{"formula": "cubic perovskite potassium nickel trifluoride", "case": "u change: 4.0", "xc": "Exact exchange alone, on PBE+U's orbitals", "coupling between nearest neighbours by exact exchange alone (positive if antiferromagnetic) [meV]": 0.900}